MgSO4 in Cmcm
functional: DFT-r2SCAN
electron Fröhlich coupling constant: 2.41
polaron binding energy E<sub>pol</sub> (electron): 181 meV
polaron-renormalized electron effective mass: 0.80 mₑ
Fröhlich α (holes): 5.13
hole polaron binding energy: 404 meV
mean LO phonon frequency ω<sub>LO</sub>: 73 meV

BaLaBS4 in P21/m
functional: DFT-r2SCAN
electron Fröhlich coupling constant: 3.09
polaron binding energy E<sub>pol</sub> (electron): 77 meV
polaron-renormalized electron effective mass: 1.8 mₑ
Fröhlich α (holes): 3.39
hole polaron binding energy: 89 meV
mean LO phonon frequency ω<sub>LO</sub>: 24 meV

rhombohedral Ho<sub>3</sub>ScO<sub>6</sub> in R-3
functional: DFT-r2SCAN
electron Fröhlich coupling constant: 1.78
polaron binding energy E<sub>pol</sub> (electron): 137 meV
polaron-renormalized electron effective mass: 0.75 mₑ
mean LO phonon frequency ω<sub>LO</sub>: 75 meV

CdI2-type SiS<sub>2</sub> in P-3m1
functional: r²SCAN+rVV10 and r²SCAN
electron Fröhlich coupling constant: 0.661
polaron binding energy E<sub>pol</sub> (electron): 39 meV
polaron-renormalized electron effective mass: 0.47 mₑ
Fröhlich α (holes): 0.757
hole polaron binding energy: 44 meV
h⁺ polaron eff. mass: 0.63 mₑ

rhombohedral MgTe in R3m
functional: r²SCAN+rVV10 and r²SCAN
electron Fröhlich coupling constant: 0.536
polaron binding energy E<sub>pol</sub> (electron): 19 meV
polaron-renormalized electron effective mass: 0.21 mₑ
Fröhlich α (holes): 1.31
hole polaron binding energy: 48 meV
h⁺ polaron eff. mass: 1.8 mₑ

Sr2CaS3 in P-3m1
functional: r²SCAN+rVV10 and r²SCAN
electron Fröhlich coupling constant: 1.65
polaron binding energy E<sub>pol</sub> (electron): 65 meV
polaron-renormalized electron effective mass: 0.59 mₑ
Fröhlich α (holes): 2.19
hole polaron binding energy: 87 meV
h⁺ polaron eff. mass: 1.3 mₑ

monoclinic Al(SeO<sub>4</sub>)F in C2/c
functional: DFT-r2SCAN
electron Fröhlich coupling constant: 2.22
polaron binding energy E<sub>pol</sub> (electron): 176 meV
polaron-renormalized electron effective mass: 0.90 mₑ
Fröhlich α (holes): 5.01
hole polaron binding energy: 414 meV
mean LO phonon frequency ω<sub>LO</sub>: 77 meV

CdCl2-type NiO<sub>2</sub>
functional: r²SCAN+U+rVV10 and r²SCAN+U
electron Fröhlich coupling constant: 0.281
polaron binding energy E<sub>pol</sub> (electron): 24 meV
polaron-renormalized electron effective mass: 0.95 mₑ
Fröhlich α (holes): 0.544
hole polaron binding energy: 46 meV
h⁺ polaron eff. mass: 3.3 mₑ

SrZnOSe in Cmc21
functional: DFT-r2SCAN
electron Fröhlich coupling constant: 1.18
polaron binding energy E<sub>pol</sub> (electron): 44 meV
polaron-renormalized electron effective mass: 0.30 mₑ
Fröhlich α (holes): 2.03
hole polaron binding energy: 76 meV
h⁺ polaron eff. mass: 0.95 mₑ

orthorhombic Sr<sub>2</sub>YAlS<sub>5</sub> in Cmc2<sub>1</sub>
functional: DFT-r2SCAN
electron Fröhlich coupling constant: 1.93
polaron binding energy E<sub>pol</sub> (electron): 65 meV
polaron-renormalized electron effective mass: 0.75 mₑ
Fröhlich α (holes): 2.67
hole polaron binding energy: 92 meV
h⁺ polaron eff. mass: 2.0 mₑ

orthorhombic HfO<sub>2</sub> in Pbcn
functional: DFT-r2SCAN
electron Fröhlich coupling constant: 2.51
polaron binding energy E<sub>pol</sub> (electron): 208 meV
polaron-renormalized electron effective mass: 1.8 mₑ
mean LO phonon frequency ω<sub>LO</sub>: 80 meV

orthorhombic Na<sub>2</sub>BO<sub>2</sub>(OH) in Pnma
functional: DFT-r2SCAN
electron Fröhlich coupling constant: 3.25
polaron binding energy E<sub>pol</sub> (electron): 201 meV
polaron-renormalized electron effective mass: 1.1 mₑ
Fröhlich α (holes): 9.68
mean LO phonon frequency ω<sub>LO</sub>: 59 meV

tetragonal In<sub>2</sub>TeSe<sub>4</sub> in I4/m
functional: r²SCAN+rVV10 and r²SCAN
electron Fröhlich coupling constant: 0.643
polaron binding energy E<sub>pol</sub> (electron): 14 meV
polaron-renormalized electron effective mass: 0.25 mₑ
mean LO phonon frequency ω<sub>LO</sub>: 22 meV

rhombohedral RbLaSe<sub>2</sub> in R-3m
functional: r²SCAN+rVV10 and r²SCAN
electron Fröhlich coupling constant: 2.37
polaron binding energy E<sub>pol</sub> (electron): 57 meV
polaron-renormalized electron effective mass: 1.1 mₑ
Fröhlich α (holes): 2.86
hole polaron binding energy: 69 meV
h⁺ polaron eff. mass: 1.8 mₑ

tetragonal CdZnSe<sub>2</sub> in I-42d
functional: r²SCAN+rVV10 and r²SCAN
electron Fröhlich coupling constant: 0.376
polaron binding energy E<sub>pol</sub> (electron): 10 meV
polaron-renormalized electron effective mass: 0.12 mₑ
Fröhlich α (holes): 0.898
hole polaron binding energy: 25 meV
mean LO phonon frequency ω<sub>LO</sub>: 28 meV

tetragonal Zr<sub>2</sub>TiPt<sub>4</sub>Sb<sub>4</sub> in I-42m
functional: DFT-r2SCAN
electron Fröhlich coupling constant: 0.131
polaron binding energy E<sub>pol</sub> (electron): 3.3 meV
polaron-renormalized electron effective mass: 0.35 mₑ
Fröhlich α (holes): 0.169
hole polaron binding energy: 4.2 meV
h⁺ polaron eff. mass: 0.50 mₑ

orthorhombic In<sub>3</sub>AsO<sub>7</sub> in C222<sub>1</sub>
functional: DFT-r2SCAN
electron Fröhlich coupling constant: 1.43
polaron binding energy E<sub>pol</sub> (electron): 75 meV
polaron-renormalized electron effective mass: 0.27 mₑ
Fröhlich α (holes): 3.85
hole polaron binding energy: 215 meV
mean LO phonon frequency ω<sub>LO</sub>: 52 meV

orthorhombic Zn<sub>2</sub>TiON<sub>2</sub> in Cmc2<sub>1</sub>
functional: DFT-r2SCAN
electron Fröhlich coupling constant: 1.57
polaron binding energy E<sub>pol</sub> (electron): 110 meV
polaron-renormalized electron effective mass: 1.8 mₑ
Fröhlich α (holes): 1.92
hole polaron binding energy: 134 meV
mean LO phonon frequency ω<sub>LO</sub>: 68 meV

rhombohedral Sn<sub>3</sub>TeS<sub>8</sub> in R-3m
functional: r²SCAN+rVV10 and r²SCAN
electron Fröhlich coupling constant: 1.08
polaron binding energy E<sub>pol</sub> (electron): 33 meV
polaron-renormalized electron effective mass: 0.52 mₑ
mean LO phonon frequency ω<sub>LO</sub>: 31 meV

Li2Sn(OH)6·2H2O in P21/c
functional: r²SCAN+rVV10 and r²SCAN
electron Fröhlich coupling constant: 2.13
polaron binding energy E<sub>pol</sub> (electron): 177 meV
polaron-renormalized electron effective mass: 0.78 mₑ
Fröhlich α (holes): 9.18
mean LO phonon frequency ω<sub>LO</sub>: 81 meV

frolovite (Ca[B(OH)<sub>4</sub>]<sub>2</sub>)
functional: r²SCAN+rVV10 and r²SCAN
electron Fröhlich coupling constant: 2.52
polaron binding energy E<sub>pol</sub> (electron): 195 meV
polaron-renormalized electron effective mass: 0.89 mₑ
Fröhlich α (holes): 7.74
mean LO phonon frequency ω<sub>LO</sub>: 75 meV

rhombohedral Ba<sub>7</sub>Ti(BO<sub>3</sub>)<sub>6</sub> in R-3
functional: DFT-r2SCAN
electron Fröhlich coupling constant: 20.9
mean LO phonon frequency ω<sub>LO</sub>: 50 meV

orthorhombic RbNd<sub>2</sub>CuS<sub>4</sub> in Cmcm
functional: DFT-r2SCAN
electron Fröhlich coupling constant: 1.79
polaron binding energy E<sub>pol</sub> (electron): 58 meV
polaron-renormalized electron effective mass: 0.95 mₑ
Fröhlich α (holes): 2.29
hole polaron binding energy: 75 meV
mean LO phonon frequency ω<sub>LO</sub>: 32 meV

ZnSc2F8 in C2/m
functional: DFT-r2SCAN
electron Fröhlich coupling constant: 9.85
mean LO phonon frequency ω<sub>LO</sub>: 60 meV